Simulation summary

formula  space group  functional  result
NbRe  Cmmm  r²SCAN  unit-cell volume (Z = 2) 64.52 Å³; volume per atom 16.13 Å³
TiPN3  P21  r²SCAN  unit cell volume (10 atoms) 133.3 Å³
CuInS2  R3m, No. 160  GGA-PBEsol  unit cell volume (hexagonal axes, 12 atoms) 248.8 Å³; volume per atom 20.73 Å³
Li2SiSe2S  Cmc21, No. 36  PET-OMat-S+D3(BJ) (machine-learned potential)  cell volume 499.9 Å³; number of atoms in the cell 24
rock-salt GdP  -  r²SCAN  unit cell volume 189.5 Å³; number of formula units Z 4; volume per atom 23.69 Å³
ZrMoCo4  F-43m, No. 216  r²SCAN  volume of the conventional unit cell (24 atoms) 301.0 Å³; volume per atom 12.54 Å³
Cd7S2Se2Te3  R3m  SG4  cell volume (hexagonal axes, Z = 3) 1246 Å³
CaCO3  Ama2  r²SCAN  volume of the unit cell 245.0 Å³; number of formula units Z 4
MgCd3S2Se2  R3m, No. 160  PET-OMat-S (machine-learned potential)  cell volume (hexagonal axes) 517.8 Å³; number of atoms in the cell 24
BaPd2Sn2  P4/nmm, No. 129  GGA-PBEsol  cell volume V 237.4 Å³; number of atoms in the cell 10
Ag2MgTiSe4  I-4, No. 82  r²SCAN+rVV10  unit cell volume (16 atoms) 410.4 Å³
GaNbWO6  P21  r²SCAN  unit-cell volume (54 atoms) 584.3 Å³